First-principles data

HfCeO4 (P4/mmm)
functional: GGA-PBE
conventional cell volume: 73.14 Å³
number of atoms in the cell: 6

HfMn4Zn (F-43m)
functional: GGA-PBEsol
conventional cell volume (24 atoms): 300.9 Å³

CsRb3Te2 (P-4m2)
functional: GGA-PBEsol
conventional cell volume (6 atoms): 311.2 Å³
volume per atom: 51.86 Å³

PdTi5 (Cmmm)
functional: MEAM (force field)
conventional cell volume: 200.6 Å³
number of atoms in the cell: 12